Calculated properties

Formula	Symmetry	Functional	Remark	Result
Ta3CoAu2Zn6	Cmmm	r2SCAN meta-GGA	not the ground state	net magnetic moment μ 0.13 μ_B/atom
RbSn2Cl5	I4/mcm, No. 140	r2SCAN+rVV10 shifted to the HSE06 gap	-	long-wavelength refractive index 2.04; ε∞ 4.18; RI at 589 nm 2.13; birefringence Δn at long wavelengths 0.068; birefringence at a wavelength of 589 nm 0.095; Abbe number 17
iron palladium (FePd)	I41/amd, No. 141	OFR2	-	average volume per atom 13.3 Å³ per atom
spinel titanium disulfide	-	r2SCAN meta-GGA	doubtful	wavenumber of the lowest-lying optical phonon at the Brillouin zone centre (negative if imaginary) -53.48 cm-1